We ran HSE06 on TaRhPtCu (space group F-43m) and found that its unit cell volume (16 atoms) is 234.0 Å³ and its volume per atom is 14.62 Å³. We ran r2SCAN on cubic Be2PdPt (space group Fm-3m) and found that its volume of the unit cell (Z = 4) is 179.7 Å³ and its volume per atom is 11.23 Å³.